Simulation summary

| crystal | functional | remark | dielectric constant κ (static) |
|---|---|---|---|
| 84GeO2·16PbO glass | r2SCAN | a learned potential made the glass | 8.62 |